Compound; Symmetry; Functional; Remark; Result
HfBe5; P6/mmm; r²SCAN + SOC; The undoped crystal's own electrons and holes change the coefficient by 10 μV/K or more up to 10²¹ per cm³ at 300 K, up to 10²¹ at 600 K and up to 10²¹ at 900 K, and the second set's often at heavier doping and lower temperature too. Those values hang on the overlap, and on giving electrons and holes the same relaxation time. HSE06 gives these bands no gap; "S_undoped(300 K) 10 μV/K; S_undoped(600 K) 16 μV/K; S_undoped(900 K) 17 μV/K"
CuAu2InO6; C2/c; r²SCAN + SOC; "The undoped crystal's own electrons and holes change the coefficient by 10 μV/K or more up to 10¹⁹ per cm³ at 600 K and up to 10²⁰ at 900 K, and the second set's often at heavier doping and lower temperature too. Those values, of which some even have their sign reversed, hang on the gap, and on giving electrons and holes the same relaxation time. r2SCAN usually makes a gap too narrow. HSE06 gives these bands a gap of 1.81 eV; The holes are so heavy that they may hop rather than move in bands, which the calculation assumes"; "S_undoped(600 K) -283 μV/K; S_undoped(900 K) -156 μV/K"
CuScS2; P3m1; HSE06 + SOC; -; "intrinsic Seebeck coefficient along the a axis at 900 K -192 μV/K; intrinsic Scc(900 K) 632 μV/K"
monoclinic NiP2; -; r²SCAN + SOC; The undoped crystal's own electrons and holes change the coefficient by 10 μV/K or more up to 10¹⁹ per cm³ at 600 K and up to 10²⁰ at 900 K, and the second set's often at heavier doping and lower temperature too. Those values, of which some even have their sign reversed, hang on the gap, and on giving electrons and holes the same relaxation time. r2SCAN usually makes a gap too narrow; "intrinsic thermopower along the most conductive direction at room temperature -322 μV/K; intrinsic thermopower along the most conductive direction at 600 K -219 μV/K; intrinsic thermopower along the most conductive direction at 900 K -165 μV/K; intrinsic S at room temperature along the principal axis with the second-largest σ -456 μV/K; intrinsic S at T = 600 K along the principal axis with the second-largest σ -237 μV/K; intrinsic S at T = 900 K along the principal axis with the second-largest σ -203 μV/K"
Sr2C3; Fdd2; r²SCAN + SOC; The undoped crystal's own electrons and holes change the coefficient by 10 μV/K or more up to 10¹⁸ per cm³ at 900 K, and the second set's often at heavier doping and lower temperature too. Those values hang on the gap, and on giving electrons and holes the same relaxation time. r2SCAN usually makes a gap too narrow. HSE06 gives these bands a gap of 1.70 eV; S_undoped(900 K) -92 μV/K
CaSc2Te4; P2/m; r²SCAN + SOC; The undoped crystal's own electrons and holes change the coefficient by 10 μV/K or more up to 10¹⁸ per cm³ at 300 K, up to 10¹⁹ at 600 K and up to 10²⁰ at 900 K, and the second set's often at heavier doping and lower temperature too. Those values hang on the gap, and on giving electrons and holes the same relaxation time. r2SCAN usually makes a gap too narrow. HSE06 gives these bands a gap of 0.54 eV; "Seebeck coefficient α without doping (third most conductive axis, T = 300 K) 20 μV/K; Seebeck coefficient α without doping (third most conductive axis, T = 600 K) -42 μV/K; Seebeck coefficient α without doping (third most conductive axis, T = 900 K) -59 μV/K"
Zr3Pt4Sb4; I-42m; HSE06 + SOC; -; S_undoped(900 K) 1 μV/K
AgP15; P-1; HSE06 + SOC; -; S_undoped(900 K) 71 μV/K